Calculated properties

Calculations on SrSi2 (space group Pnma) with DFT (r2SCAN) yield a unit cell volume (Z = 8) of 621.1 Å³ and a volume per atom of 25.88 Å³. With DFT (r2SCAN), we obtain for Y2SiB3 (space group Fmmm) a unit cell volume (Z = 8) of 656.6 Å³. With DFT (PBEsol), we obtain for Ti3NO2 (space group P-3m1) a unit cell volume (6 atoms) of 56.73 Å³. Calculations on NaBeB3O6 (space group No. 20) with DFT (r2SCAN) yield a unit cell volume (44 atoms) of 484.9 Å³. Calculations on RhSn2 (space group No. 140) with PBE0 yield a unit cell volume of 232.2 Å³ and a number of atoms in the cell of 12. Calculations on Ir3PtAl4 (space group P4/mmm) with DFT (r2SCAN) yield a unit cell volume (8 atoms) of 109.7 Å³. With DFT (r2SCAN), we obtain for La5TiIn2N2 (space group No. 139) a unit cell volume of 497.5 Å³ and a number of atoms in the cell of 20. Calculations on Li4PbNiO6 (space group No. 5) with r2SCAN+U yield a unit cell volume (24 atoms) of 228.2 Å³ and a volume per atom of 9.510 Å³. With DFT (PBE), we obtain for ZnHf(BO3)2 (space group No. 148) a unit cell volume (hexagonal axes, 30 atoms) of 305.1 Å³. Calculations on BeBO3 (space group No. 13) with DFT (PBE) yield a unit cell volume (20 atoms) of 183.4 Å³. With r2SCAN+rVV10, we obtain for RbRu2O4F3 (space group C2) a unit cell volume (Z = 2) of 284.4 Å³ and a volume per atom of 14.22 Å³. With DFT (r2SCAN), we obtain for Sr2LaSi (space group P21/c) a unit cell volume of 2609 Å³ and a number of formula units Z of 16. Calculations on Be3As2 (space group I-42d) with r2SCAN+rVV10 yield a unit cell volume (Z = 4) of 293.2 Å³ and a volume per atom of 14.66 Å³. Calculations on NiSe4S2F2 (space group No. 8) with DFT (LDA) yield a unit cell volume (18 atoms) of 331.5 Å³ and a volume per atom of 18.42 Å³. Calculations on Ba2ZnO3 (space group No. 71) with PBEsol+D3(BJ) yield a unit cell volume of 201.6 Å³, a number of atoms in the cell of 12 and a volume per atom of 16.80 Å³. Calculations on Pb2In2S3Po2 (space group No. 164) with rVV10 yield a unit cell volume of 263.8 Å³ and a number of atoms in the cell of 9. Calculations on BaTiSe3 (space group No. 156) with MS2 yield a unit cell volume of 134.0 Å³ and a number of formula units Z of 1. With DFT (LDA), we obtain for TiVInC (space group P63mc) a unit cell volume of 107.2 Å³, a number of formula units Z of 2 and a volume per atom of 13.40 Å³. With r2SCAN+rVV10, we obtain for LaRh (space group No. 198) a unit cell volume (Z = 4) of 193.5 Å³. With DFT (PBE), we obtain for Fe5Al3O12 (space group No. 1) a unit cell volume (20 atoms) of 194.6 Å³. With DFT (r2SCAN), we obtain for monoclinic Cu2GeS3 a unit cell volume of 438.7 Å³ and a number of formula units Z of 4. With DFT (PBEsol), we obtain for TaTi3Ge2 (space group No. 107) a unit cell volume (Z = 2) of 189.4 Å³. With DFT (PBE), we obtain for HfZrO4 (space group No. 119) a unit cell volume (12 atoms) of 173.8 Å³ and a volume per atom of 14.48 Å³. With DFT (r2SCAN), we obtain for Sn2Ge5Si (space group P3m1) a unit cell volume of 203.4 Å³ and a number of formula units Z of 1. With DFT (PBEsol), we obtain for LiTiO2 (space group I41/amd) a unit cell volume of 135.8 Å³, a number of formula units Z of 4 and a volume per atom of 8.486 Å³. With DFT (PBE), we obtain for W5Si3-type Cr5Si3 a unit cell volume of 376.6 Å³ and a number of atoms in the cell of 32. With DFT (PBEsol), we obtain for Sr2TlInCl2Br4 (space group No. 6) a unit cell volume of 330.1 Å³ and a number of formula units Z of 1. Calculations on OsAsP (space group No. 31) with r2SCANh yield a unit cell volume of 94.38 Å³ and a number of formula units Z of 2. Calculations on Cs2NaInCl6 (space group Fm-3m) with PBEsol+U+D3(BJ) yield a unit cell volume (40 atoms) of 1101 Å³. Calculations on TaNi2Si2 (space group No. 139) with r2SCAN+rVV10 yield a unit cell volume (10 atoms) of 126.0 Å³ and a volume per atom of 12.60 Å³. With DFT (PBE), we obtain for Lu4FeGe8 (space group Pmm2) a unit cell volume of 252.8 Å³ and a number of atoms in the cell of 13. Calculations on C8H20Cu2I2N4S4 (space group No. 2) with r2SCAN+D3(BJ) yield a unit cell volume (Z = 1) of 482.3 Å³.